Simulation summary

crystal, symmetry, method, DOS within ~0.2 eV of EF [states/eV per atom], Voigt–Reuss–Hill shear modulus [GPa], Young's modulus E in the Hill approximation [GPa], C11 [GPa], C12 [GPa], C13 [GPa]
Nb2RuAl3, R-3m, GGA-PBEsol, 0.813, 91.69, 234.6, 282.2, 96.47, 137.8